Task: estimate the r²SCAN result for tetragonal Ti6CON (space group P42nm).
Answer: bulk modulus B 202 GPa

Q: What does r2SCAN with spin–orbit coupling give for MnVO4 (space group Pc)?
A: The orbital moment μL of V for b-axis magnetisation is -0.004 Bohr magnetons.

Task: estimate the PBEsol+D3 result for orthorhombic Cs4AuH3 (space group Fmmm) (Fmm2 ordered phase).
Answer: me* 0.36 m₀

Q: What does r2SCAN+U+rVV10 shifted to the HSE06 gap give for triclinic KCu2MoBr8 (space group P-1)?
A: The calculated onset energy in excess of the band gap Eg is 0.05 eV, the lowest photon energy with direct absorption coefficient α_dir ≥ 10 μm⁻¹ is 1.66 eV, the α_direct at λ = 589 nm is 5.2 per μm and the maximum theoretical PV efficiency for a 0.5-micrometer-thick absorber (direct absorption only) is 31.6 %.

Q: What does HSE06 with spin–orbit coupling give for AlSb/Al0.6875Ga0.3125As0.25Sb0.75, pseudomorphic on GaSb(110)?
A: The ΔEc (Al0.6875Ga0.3125As0.25Sb0.75 relative to AlSb) is -0.144 eV, the ΔEv (AlSb relative to Al0.6875Ga0.3125As0.25Sb0.75) is -0.018 eV, the calculated energy gap of AlSb is 1.433 eV and the calculated energy gap of Al0.6875Ga0.3125As0.25Sb0.75 is 1.271 eV.

Task: estimate the r2SCAN+rVV10 result for monoclinic Cs(NH3)2Cl (space group C2/c).
Answer: ΔE_hull 27 meV/atom, cohesive energy Ec 3.30 eV/atom and crystallographic density Dx 2.56 g cm⁻³

Q: What does HSE give for Zn on Sn's site next to Zn on Sn's site in rutile SnO2 (space group P42/mnm) (remark: the host may rearrange around Zn_Sn–Zn_Sn(0))?
A: The total magnetic moment in charge state 0 is 0 Bohr magnetons.

Q: What does HSE give for triclinic PdS6Br2 (space group P-1)?
A: The calculated minimum direct energy gap is 2.05 eV and the bandgap calculated with spin–orbit coupling (SOC) is 2.05 eV.